First-principles data

When C20H22CuN4O8 (P-1) is calculated with r²SCAN+rVV10, the net magnetization is 0.02 μ_B/atom.
We ran HSE06 on Ni on the Mg site (Ni_{Mg}) in olivine-type Mg₂SiS₄ (at (0, 0, 0), Wyckoff 4a) and found that its E(0/+) - E_VBM is 0.28 eV, its E_CBM - E(0/+) is 3.74 eV, its E(−/0) - E_VBM is 3.18 eV and its E_CBM - E(−/0) is 0.85 eV.
When YAlGe (Cmcm) is calculated with HSE06, the formation enthalpy is -0.61 eV per atom.
When La on the Sr site (La_{Sr}) in strontium calcium telluride SrCa₃Te₄ (Cmmm) (in the growth limit that most favours this defect) is calculated with r²SCAN+rVV10 with HSE06 band edges, the energy of formation for net charge +1 with the electron chemical potential at the VBM is -1.75 eV and the energy of formation for net charge 0 with the electron chemical potential at the VBM is 0.51 eV.
We ran vdW-DF3-opt2 on the tantalum sulfide TaS₃ (Pnma) and found that its mass density is 6.42 g/cm^3, its E_hull (compound itself excluded from the hull) is 33 meV atom⁻¹ and its density of states at the Fermi energy is 0.22 per eV per atom. Experiment gives TaS3 (phase not stated) a density of 5.959 g/cm³ (x-ray).
When a (100)-oriented surface of yttrium silicide Y₅Si₄ (Pnma) (Si termination above 2 Y) is calculated with r²SCAN, the workfunction is 3.20 eV.
When MgTi2VO6 (R3) (at 600 K) is calculated with r²SCAN+U, the cutoff frequency for 50% of the phonon heat transport in 100 nm grains is 124 cm^-1 and the cutoff frequency for 90% of the phonon heat transport in 100 nm grains is 259 cm^-1.
When the lithium manganese rhodium oxide Li₂Mn₃RhO₈ (C2/m) is calculated with r²SCAN+U, the NV (300 K) is 5.9e+19 cm⁻³, the energy separation to the next valence band of the same spin is 0.94 eV and the energy offset to the valence-band maximum of the other spin channel is 0.68 eV.